wolframite-type indium vanadate, vacancy on the indium sublattice, in the growth environment that most promotes this defect; r2SCAN with HSE06 band edges; formation energy with Fermi level in mid gap 4.00 eV
triclinic MgMn5Cr(PO4)6 [P1]; r2SCAN+U; field gradient Vzz (Mg) 2.40 ×10²¹ V/m²; field gradient's asymmetry (Mg) 0.64; quadrupole coupling size (Mg) 11.6 MHz; highest NQR line (Mg) 3.25 MHz; field gradient Vzz (Cr) 2.16 ×10²¹ V/m²; field gradient's asymmetry (Cr) 0.87